DFT results

Q: What does r2SCAN give for Cu12Al4Ge3SiS20 (P1)?
A: The pressure dependence of the mean index of refraction d⟨n⟩/dP is -10.41 10⁻³ per GPa, the maximum stress-optic coefficient is 37.07 per TPa, the maximum acousto-optical figure of merit n⁶p²/(ρv³) for longitudinal sound waves is 47.10 10⁻¹⁵ s³/kg and the largest Brillouin scattering figure of merit n⁷p²/ρv is 294.8 10⁻⁹ m² s/kg.

Task: estimate the r2SCAN+rVV10 result for Cu2S3SeSiZn (P1).
Answer: pressure dependence of the mean index of refraction d⟨n⟩/dP 1.25 10⁻³ per GPa, maximum stress-optic coefficient 29.13 per TPa, maximum acousto-optical figure of merit n⁶p²/(ρv³) for longitudinal sound waves 6.16 10⁻¹⁵ s³/kg and largest Brillouin scattering figure of merit n⁷p²/ρv 270 10⁻⁹ m² s/kg